Formula  Symmetry  experimental value  Theory  Result
HgPtTeO6  P-31c  -  HSE06  theoretical minimum direct band gap 2.35 eV; theoretical band gap including spin-orbit coupling 2.17 eV; theoretical spin-orbit-corrected direct band-gap energy 2.25 eV
Y2ZnMnO6  P2_1/c  -  HSE06  theoretical minimum direct band gap 3.75 eV
wurtzstannite copper zinc silicon selenide  -  smallest direct gap 2.35 eV (wurtz-stannite, 300 K)  HSE06  theoretical minimum direct band gap 1.68 eV
δ-GeS2  I41/acd  GeS2 (phase not stated): band gap 3.4 eV  HSE06  theoretical minimum direct band gap 3.37 eV; theoretical band gap including spin-orbit coupling 3.36 eV